We ran HSE06+D3 on CuZnSeCl (space group Pmmn, orthorhombic) and found that its volume of the conventional unit cell (Z = 2) is 162.1 Å³ and its volume per atom is 20.26 Å³.

When La₅Sc₃ (space group Cmmm, orthorhombic) is calculated with DFT (r2SCAN), the unit cell volume (Z = 2) is 514.1 Å³ and the volume per atom is 32.13 Å³.

We ran DFT (r2SCAN) on TiMo₂Fe₂Ru₄Zn₂Sb (space group I4/mmm, tetragonal) and found that its unit cell volume (Z = 2) is 336.5 Å³.

When ZnGa₂SnN₄ (space group I4̄2m, tetragonal) is calculated with DFT (r2SCAN), the unit-cell volume (16 atoms) is 197.9 Å³.

When Sc₂Co₂Ge₂C (space group C2/m, monoclinic) is calculated with DFT (r2SCAN), the cell volume is 199.2 Å³ and the number of formula units Z is 2.

When BaCaN₄ (space group C2, monoclinic) is calculated with DFT (PBEsol), the volume of the unit cell is 180.5 Å³ and the number of formula units Z is 2.

When Tl₂SiTe₃ (space group P1̄, triclinic) is calculated with r2SCAN+rVV10, the unit cell volume is 425.8 Å³ and the number of formula units Z is 2.

When Fe₂PI (space group R3̄m, rhombohedral) is calculated with PET-OMat-S (machine-learned potential), the volume of the conventional unit cell (hexagonal axes, 12 atoms) is 195.2 Å³ and the volume per atom is 16.27 Å³.

When Li₂CaI₄ (space group C2/m, monoclinic) is calculated with SevenNet-0 (machine-learned potential), the cell volume V (Z = 2) is 531.4 Å³.

We ran PET-OMat-S (machine-learned potential) on SnCd3Se4 (space group I4/mmm) and found that its conventional cell volume is 394.2 Å³ and its number of formula units Z is 2.

We ran DFT (r2SCAN) on TiCoMo (space group Imma, orthorhombic) and found that its unit cell volume (12 atoms) is 172.1 Å³.

When CsSnI₂Br (space group Pmmm, orthorhombic) is calculated with PBEsol+D3(BJ), the conventional cell volume (Z = 1) is 199.2 Å³.